1. RbNaSe (space group Cmcm): WC softest optical mode frequency at q = 0 (negative if unstable) 22.06 1/cm
2. beta-Sn (space group I41/amd), at 4.5 GPa: GFN1-xTB (tight binding) softest optical mode frequency at q = 0 (negative if unstable) -52.58 1/cm